DFT results

Formula; Space group; Case; Functional; d_max from Tl to its first coordination shell [angstrom]; (001) out-of-plane strain [%]
KTlTeSe4; Cm, #8; biaxially strained by +1.6% in the (001) plane; DFT (r2SCAN); 3.917; -1.216